TiIrZn2 (P2_1/m)
functional: r²SCAN
L* value: 76
CIELAB red-green coordinate a*: 2
CIELAB yellow-blue coordinate b*: 1
CIE 1976 a,b chroma: 2

BaErF5 (C2/c)
functional: r²SCAN
Ba 5p electron count per atom (filled states): 5.9
DOS-weighted average of E − E_VBM over occupied Ba 5p states: -8.23 eV
Er 5d electron count per atom (filled states): 1.0
DOS-weighted average of E − E_VBM over occupied Er 5d states: -2.10 eV
F 2p electron count per atom (filled states): 5.7
DOS-weighted average of E − E_VBM over occupied F 2p states: -1.23 eV

Cu3As0.25Sb0.75Se4 (I-42m), disordered solid solution
functional: r²SCAN
average As–Se bond length: 2.48 Å
average Sb–Se bond length: 2.60 Å

RbLaTe2O8 (C2/c)
functional: r²SCAN
energy above the convex hull: 0.0 meV per atom
E_coh: 4.52 eV per atom
calculated density: 5.85 g/cm³
E_form (SOC): -1.842 eV per atom

TlPb2InBr6 (R3)
functional: r2SCAN+rVV10
hole effective mass in the ab plane: 2.8 m_e
hole effective mass along the c axis: 1.8 m_e

LiThNSe (R-3m)
functional: r²SCAN
density of states effective mass for electrons: 0.62 m_e
conduction band effective density of states Nc at 300 K: 1.2e+19 per cm³
gap to the next-higher conduction band: 1.13 eV
effective mass of a hole (m*h): 1.1 m_e
mh* (DOS): 3.2 m_e
effective density of states at the valence band edge at 300 K: 1.4e+20 per cm³

AgReO4 (I4_1/a), p-type carriers
functional: HSE06 with spin–orbit coupling
thermopower at 600 K for a doping level of 1e+18 cm⁻³: 835 uV/K
thermopower at 600 K for a doping level of 1e+19 cm⁻³: 637 uV/K
thermopower at 600 K for a doping level of 1e+20 cm⁻³: 438 uV/K
thermopower at 600 K for a doping level of 1e+21 cm⁻³: 239 uV/K

antiperovskite Ce3AlN
functional: r²SCAN
surface energy γ of the lowest-energy face in its most stable termination: 0.83 J m⁻²
electron work function for the energetically most favorable surface orientation and termination: 2.60 eV

Zn2InGaO5 (R3m)
functional: r²SCAN
calculated density: 6.22 g/cm³
formation energy with respect to competing phases: 17 meV per atom
E_coh: 4.31 eV per atom

PbAs2O6 (P-31m), C on the O site (C_O), growth conditions most conducive to defect formation
functional: r2SCAN with HSE06 band edges
remark: further charges may be stable
defect formation energy of the +2 charge state for EF at the valence band edge: 2.11 eV
defect formation energy of the +1 charge state for EF at the valence band edge: 3.84 eV
defect formation energy of the 0 charge state for EF at the valence band edge: 5.41 eV
defect formation energy of the -2 charge state for EF at the valence band edge: 10.91 eV

CaRuO4 (P-1)
functional: r²SCAN
dNN(Ru–O): 1.76 Å
dNN(Ca–O): 2.39 Å

Eu3NbO6 (P21/c)
functional: r²SCAN
total magnetic moment per atom: 2.00 μB per atom

SrYAgS3 (C2/m)
functional: r2SCAN shifted to the HSE06 gap
static index of refraction (electronic only): 2.40
ion-clamped dielectric constant: 5.78
index of refraction at 589 nm: 2.57
birefringence Δn at long wavelengths: 0.034
birefringence (λ = 589 nm): 0.057
energy at which direct absorption first reaches 1 per micrometre: 2.64 eV

MnPdAu2 (P4/mmm)
functional: r²SCAN
total magnetic moment per atom: 0.00 μB per atom

NaAgNpBr6 (P-31c)
functional: HSE
calculated Eg (direct): 2.59 eV

Sc2CoAuGa4 (Amm2)
functional: r²SCAN
unscreened free-carrier plasma energy ħω_p: 3.66 eV
minimum unscreened plasma energy over polarizations: 2.78 eV
lowest plasmon energy: 14.54 eV
αs (opaque sample): 45 %
light transmittance τv of a 10 nm layer: 21 %
hyperbolic bandwidth: 0.00 eV